## Na4CoO4 (P-1, #2), (110) face, terminated by Na over O
r2SCAN+U results
tensile surface stress τ averaged over in-plane directions: 0.2 N/m

## Ga2TaSbO8 (Cmmm, #65), (010) face, terminated by 2 O over Ga2TaSbO4
DFT (r2SCAN) results
tensile surface stress τ averaged over in-plane directions: 1.9 N/m

## MgTiN2 (R-3m, #166), (10-14) face, terminated by MgTiN2 over MgTiN2
DFT (r2SCAN) results
tensile surface stress τ averaged over in-plane directions: 3.1 N/m

## Cu2ZnSnS4 (Pmn21), (010) surface, ending in 2 S over 2 Cu
DFT (r2SCAN) results
tensile surface stress τ averaged over in-plane directions: -0.1 N/m

## Bi3FeO7 (P21), (100) surface, ending in 2 Bi over O
r2SCAN+U results
tensile surface stress τ averaged over in-plane directions: 1.3 N/m

## Cu7Ag (Cmmm), (110) surface, ending in half a plane of Ag over Cu
DFT (r2SCAN) results
tensile surface stress τ averaged over in-plane directions: 1.8 N/m

## D019 Fe3Ge, (0001) face, terminated by Fe3Ge over Fe3Ge
DFT (r2SCAN) results
tensile surface stress τ averaged over in-plane directions: 2.9 N/m

## CuNiCr2O8 (C2/m, #12), (112) face, terminated by O over 2 O
r2SCAN+U results
tensile surface stress τ averaged over in-plane directions: 1.0 N/m